Compound, Functional, Work of separation [J/m²], Shortest distance across [Å], Interface dipole [eV]
film of K₂MgH₄(001) on KGa₃(112), r2SCAN+rVV10, 0.369, 1.64, -1.86